First-principles data

| Compound | Space group | Method | Remark | Result |
|---|---|---|---|---|
| orthorhombic TiO(SO4) | Pnma, no. 62 | hybrid DFT (HSE06) | - | volume of the unit cell (28 atoms) 347.8 Å³ |
| NaCl-type SnSe | - | DFT (PBEsol) | - | volume of the unit cell (8 atoms) 209.9 Å³ |
| monoclinic Ta2Se3 | P2_1/m, no. 11 | r2SCAN-L | - | volume of the unit cell 205.2 Å³; number of formula units Z 2 |
| tetragonal Fe6GaCd | P4/mmm, no. 123 | PET-OMat-S (machine-learned potential) | - | volume of the unit cell 103.9 Å³; number of atoms in the cell 8 |
| monoclinic RbKPuBr6 | Cc, no. 9 | r2SCAN+U | - | volume of the unit cell 1307 Å³; number of formula units Z 4; volume per atom 36.30 Å³ |
| tetragonal Rh6In2C | P4/mmm, no. 123 | DFT (r2SCAN) | - | volume of the unit cell 128.7 Å³; number of atoms in the cell 9 |
| Sc3AsS2 | P-3m1 | PET-OMat-S (machine-learned potential) | - | volume of the unit cell 112.4 Å³; number of atoms in the cell 6; volume per atom 18.74 Å³ |
| triclinic SiGeS3Se | P1, no. 1 | optB88-vdW | - | volume of the unit cell 153.8 Å³; number of formula units Z 1 |
| hexagonal W2GaC | P6_3/mmc, no. 194 | DFT (r2SCAN) | - | volume of the unit cell (Z = 2) 105.9 Å³ |
| Au | Fm-3m | DFT-LDA | - | volume of the unit cell (4 atoms) 67.56 Å³ |
| monoclinic LaYO3 | C2/m, no. 12 | SevenNet-0 (machine-learned potential) | - | volume of the unit cell (Z = 4) 306.6 Å³; volume per atom 15.33 Å³ |
| monoclinic PdSe5 | C2/m, no. 12 | DFT (r2SCAN) | doubtful: it relaxed to a cell whose proportions differ from the given one's by over 8% | volume of the unit cell 286.9 Å³; number of formula units Z 2 |
| CdI2-type SiS2 | P-3m1, no. 164 | DFT-LDA | - | volume of the unit cell 52.17 Å³; number of atoms in the cell 3 |
| orthorhombic BaI2 | Pmn2_1, no. 31 | DFT (r2SCAN) | - | volume of the unit cell (6 atoms) 296.3 Å³ |
| HgMn5O8 | F-43m | PBE+U | - | volume of the unit cell 691.6 Å³; number of formula units Z 4 |
| rhombohedral CeCo2Ni | R-3m, no. 166 | DFT (r2SCAN) | - | volume of the unit cell (hexagonal axes, 36 atoms) 521.3 Å³ |
| tetragonal GaBP2 | P-4m2, no. 115 | WC | - | volume of the unit cell 62.94 Å³; number of formula units Z 1; volume per atom 15.74 Å³ |
| monoclinic Mg2Hg4Se5S | Cm, no. 8 | DFT (PBEsol) | - | volume of the unit cell 654.1 Å³; number of atoms in the cell 24 |
| TaNO | C2/m | MACE-MPA-0 (machine-learned potential) | - | volume of the unit cell (24 atoms) 332.7 Å³; volume per atom 13.86 Å³ |
| rhombohedral Hg5Se2Te3 | R3m, no. 160 | DFT (PBE) | - | volume of the unit cell (hexagonal axes) 1042 Å³; number of formula units Z 3 |
| orthorhombic Ga4NAs2Sb | Fmm2, no. 42 | hybrid DFT (HSE06) | - | volume of the unit cell (32 atoms) 654.8 Å³; volume per atom 20.46 Å³ |
| monoclinic Sr2(CN2)I2 | C2/m, no. 12 | r2SCAN+rVV10 | - | volume of the unit cell (Z = 2) 383.7 Å³ |
| Ti4GaC2O | P-6m2 | LDA+U | - | volume of the unit cell 93.20 Å³; number of atoms in the cell 8; volume per atom 11.65 Å³ |
| tetragonal Sc2HfSnB | P4/mmm, no. 123 | DFT (r2SCAN) | - | volume of the unit cell (Z = 1) 98.00 Å³; volume per atom 19.60 Å³ |
| tetragonal Zr4FeGa | P4/mcc, no. 124 | DFT (r2SCAN) | - | volume of the unit cell (Z = 2) 237.2 Å³ |
| orthorhombic Ba4FeO5 | Pmmm, no. 47 | r2SCAN+U+rVV10 | - | volume of the unit cell 377.0 Å³; number of formula units Z 2; volume per atom 18.85 Å³ |
| monoclinic ThTiF8 | Pm, no. 6 | r2SCAN+rVV10 | - | volume of the unit cell (10 atoms) 151.5 Å³ |
| Sc3GaN4 | P-6m2 | DFT (PBEsol) | - | volume of the unit cell 101.4 Å³; number of atoms in the cell 8 |
| rhombohedral Zr2ZnC | R-3m, no. 166 | DFT (r2SCAN) | - | volume of the unit cell (hexagonal axes) 200.2 Å³; number of atoms in the cell 12 |
| MnNiPdSe6 | P312 | SCAN+rVV10 | not the ground state | volume of the unit cell (9 atoms) 178.2 Å³; volume per atom 19.81 Å³ |
| orthorhombic YAsS | Pnma, no. 62 | DFT (r2SCAN) | - | volume of the unit cell 249.8 Å³; number of atoms in the cell 12; volume per atom 20.82 Å³ |
| trigonal MgPtTe2Br2 | P3m1, no. 156 | r2SCAN+rVV10 | - | volume of the unit cell 168.1 Å³; number of formula units Z 1 |